First-principles data

orthorhombic NiRh$_{6}$Pt$_{5}$ in Immm, orthorhombic
functional: r²SCAN
E$_{f}$: -0.02 eV/atom